DFT results

Formula  Symmetry  System  Theory  Remark  Optical index n  Optical birefringence  experimental value
monoclinic MoB2O6  C2, no. 5  -  HSE06, of the electrons alone, at long wavelengths  -  1.511  0.183  -
orthorhombic BaHo2ZnO5  Pnma, no. 62  -  r2SCAN  of the electrons alone, at long wavelengths  2.05  0.0197  -
BiMn2O5  Pbam  -  PBE  of the electrons alone, at long wavelengths  3.13  0.171  -
CaTa4O11  P6322  on the r2SCAN structure  r2SCAN with independent particles and HSE06's gap, at long wavelengths  -  2.08  0.0604  -
cryolite (sodium hexafluoroaluminate)  -  -  B3LYP  of the electrons alone, at long wavelengths  1.34  0.00157  refractive index = 1.3389 (cryolite, at 589 nm, anisotropic crystal), size of the birefringence = 0.001 (cryolite, monoclinic, at 589 nm, maximum birefringence)
wolframite nickel tungstate  -  after r2SCAN+U structural relaxation  r2SCAN+U with independent particles and HSE06's gap, at long wavelengths  -  2.28  0.123  -